{"compound": "Sb2Se3", "space_group": "#12", "method": "PBE+D3(BJ)", "cell volume (Z = 4) [Å³]": 522.3}